compound  space group  method  result
CaNiF5  P-1, No. 2  r2SCAN+U  cell volume V 190.5 Å³; number of atoms in the cell 14
SrSnSe2  Cm, No. 8  r²SCAN  cell volume V 239.9 Å³; number of atoms in the cell 8; volume per atom 29.98 Å³
NbMoRuIr  F-43m  GGA-PBEsol  cell volume V (Z = 4) 241.4 Å³; volume per atom 15.09 Å³
CaAg6Ge2  P4/mmm  r2SCAN+rVV10  cell volume V 168.6 Å³; number of formula units Z 1
CsNaCuP  P2_1/m, No. 11  DFT-LDA  cell volume V (Z = 2) 208.7 Å³
Ba2ScSnSe5  Cmc2_1, No. 36  r2SCAN+rVV10  cell volume V (36 atoms) 1042 Å³
C  R-3m  r2SCAN+rVV10  cell volume V (hexagonal axes, 12 atoms) 107.1 Å³; volume per atom 8.925 Å³
Cd2SeTe  P3m1, No. 156  bond-order (force field)  cell volume V (4 atoms) 122.7 Å³
GaAlPSb  P222_1, No. 17  DFT-LDA  cell volume V 189.6 Å³; number of atoms in the cell 8; volume per atom 23.71 Å³
InAl2NAs2  P3m1, No. 156  rMS-RPBEl  cell volume V (Z = 1) 124.1 Å³
MgCd2As2  P-3m1  r²SCAN  cell volume V 111.5 Å³; number of atoms in the cell 5; volume per atom 22.30 Å³
V4InAlC2  P-6m2, No. 187  PET-OMAD-S (machine-learned potential)  cell volume V 98.61 Å³; number of atoms in the cell 8
LaMg2Sn  P4/mmm, No. 123  r²SCAN  cell volume V (4 atoms) 107.4 Å³; volume per atom 26.86 Å³
ZrSSe  C2/m, No. 12  PBE+D3(BJ)  cell volume V 277.8 Å³; number of formula units Z 4; volume per atom 23.15 Å³
PrNi  Cmcm  revTPSS  cell volume V 171.8 Å³; number of atoms in the cell 8
yttrium hafnate  C2/m, No. 12  GGA-PBEsol  cell volume V (Z = 2) 351.1 Å³; volume per atom 15.96 Å³